DFT results

With HSE06, we obtain for CaPdSi [P4/nmm] a volume of the unit cell (6 atoms) of 123.4 Å³.
With PBE, we obtain for RuCu₃ [Pmmm] a volume of the unit cell of 50.12 Å³ and a number of atoms in the cell of 4.
With PET-OMat-S (machine-learned potential), we obtain for CdZnO2 [Cm] a volume of the unit cell of 350.0 Å³ and a number of formula units Z of 6.
Calculations on MgZnTeSe [Cc] with HSEsol yield a volume of the unit cell of 433.4 Å³ and a number of atoms in the cell of 16.
With LDA, we obtain for SnZnS₂ [P3m1] a volume of the unit cell of 87.09 Å³, a number of formula units Z of 1 and a volume per atom of 21.77 Å³.
Calculations on Al₃GaSi₂O₁₀ [Pnn2] with PBEsol yield a volume of the unit cell of 352.1 Å³ and a number of atoms in the cell of 32.
Calculations on Pb2SeTe [R-3m] with PET-OMat-S (machine-learned potential) yield a volume of the unit cell (hexagonal axes, 12 atoms) of 391.5 Å³.
Calculations on WPtGe [P4/nmm] with r2SCAN yield a volume of the unit cell of 97.45 Å³ and a number of formula units Z of 2.
Calculations on CGe₂Pb₃Si₂ [Cm] with r2SCAN yield a volume of the unit cell (16 atoms) of 394.7 Å³ and a volume per atom of 24.67 Å³.
With PET-OMATPES (a learned potential that was trained on r²SCAN), at its own relaxed structure and not DFT's, we obtain for cotunnite-type BaH₂ a volume of the unit cell of 218.6 Å³, a number of formula units Z of 4 and a volume per atom of 18.22 Å³.
Calculations on CuBr [Fm3̄m] with LDA yield a volume of the unit cell of 139.3 Å³ and a number of atoms in the cell of 8.
Calculations on vacancy-ordered double perovskite Cs2MoCl6 [Fm-3m] with PBE yield a volume of the unit cell (36 atoms) of 1190 Å³.
With r²SCAN+rVV10, we obtain for Ni3InP5 [Pm] a volume of the unit cell (Z = 8) of 1043 Å³.
Calculations on Li₂CeBr₄Cl₂ [C2/m] with r2SCAN yield a volume of the unit cell of 517.1 Å³, a number of atoms in the cell of 18 and a volume per atom of 28.73 Å³.
Calculations on ThTaO₄Cl [P2₁/m] with r2SCAN yield a volume of the unit cell of 223.9 Å³ and a number of formula units Z of 2.
Calculations on H₂TeO₄ [P2₁/c] with r²SCAN+rVV10 yield a volume of the unit cell of 129.6 Å³, a number of atoms in the cell of 14 and a volume per atom of 9.260 Å³.
With BLYP, we obtain for ZnB₁₂O₁₄(OH)₁₀ [P2₁/c] a volume of the unit cell of 906.2 Å³ and a number of atoms in the cell of 94.
Calculations on Y3Si5N9O [Pbcm] with PBEsol yield a volume of the unit cell (72 atoms) of 852.1 Å³.
Calculations on InBaH₃ [Pm3̄m] with r2SCAN yield a volume of the unit cell (5 atoms) of 79.90 Å³.
With PBEsol, we obtain for Ti₈Si₂C₃N [Cm] a volume of the unit cell (28 atoms) of 343.4 Å³ and a volume per atom of 12.26 Å³.
With MACE-MPA-0 (machine-learned potential), we obtain for Cu₃Al₂ [C2/m] a volume of the unit cell (Z = 2) of 129.8 Å³.
With LAK, we obtain for Pb2SnSTe2 [P3m1] (remark: doubtful: it relaxed to a cell whose proportions differ from the given one's by over 8%) a volume of the unit cell of 212.9 Å³ and a number of atoms in the cell of 6.
With PBEsol+SOC, we obtain for B2 TiOs [Pm-3m] a volume of the unit cell (Z = 1) of 28.77 Å³.
Calculations on NbCo₅ [Cmmm] with MACE-MPA-0 (machine-learned potential) yield a volume of the unit cell (12 atoms) of 142.7 Å³.
Calculations on TiRuTe [F-43m] with r2SCAN yield a volume of the unit cell (12 atoms) of 227.3 Å³.
Calculations on Mn₃SbO₆ [R3] with r²SCAN+U yield a volume of the unit cell (hexagonal axes, Z = 3) of 343.5 Å³ and a volume per atom of 11.45 Å³.
With r2SCAN, we obtain for FeNi₂Pt [P4₂/mmc] a volume of the unit cell of 97.92 Å³ and a number of atoms in the cell of 8.
With rigid-ion Morse (force field), we obtain for rutile SnO₂ [P4₂/mnm] a volume of the unit cell of 71.80 Å³, a number of formula units Z of 2 and a volume per atom of 11.97 Å³.
Calculations on BaCuTe₂ [P4/nmm] with PBE yield a volume of the unit cell of 239.0 Å³, a number of atoms in the cell of 8 and a volume per atom of 29.87 Å³.
Calculations on Cd₄Pt₂InAl [P6̄m2] with HSE06 yield a volume of the unit cell of 155.9 Å³, a number of formula units Z of 1 and a volume per atom of 19.49 Å³.
Calculations on Ti₂NF₂Cl [Pmmm] with PBEsol yield a volume of the unit cell (6 atoms) of 79.30 Å³ and a volume per atom of 13.22 Å³.
Calculations on VIr [Pm-3m] with PET-OMat-S (machine-learned potential) yield a volume of the unit cell (2 atoms) of 28.39 Å³ and a volume per atom of 14.19 Å³.